Q: What does r2SCAN give for Cs2NiBr6 in Fm-3m?
A: The unit cell volume is 1217 Å³ and the number of formula units Z is 4.

Task: estimate the vdW-DF-C09 result for Mg3SiO in Pm-3m, cubic.
Answer: conventional cell volume 75.41 Å³ and number of atoms in the cell 5

Task: estimate the r2SCAN result for AuMgY in P-62m, hexagonal.
Answer: conventional cell volume (9 atoms) 203.0 Å³

Q: What does r2SCAN+rVV10 give for Be2TeSe in Pmc21?
A: The cell volume V is 157.4 Å³ and the number of atoms in the cell is 8.